Simulation summary

r²SCAN+D4 gives FeB-type HfSi a volume of the conventional unit cell (Z = 4) of 134.6 Å³.
PBEsol gives orthorhombic Na₂PdP (Cmcm) a unit cell volume (Z = 4) of 320.0 Å³.
MACE-MPA-0 (machine-learned potential) gives tetragonal MoCo₂Pt (I-4m2) a unit cell volume (Z = 2) of 104.8 Å³.
PET-MAD-S 1.6 (machine-learned potential) predicts that tetragonal TaVCN (P4/mmm) has a unit cell volume of 39.92 Å³ and a number of formula units Z of 1.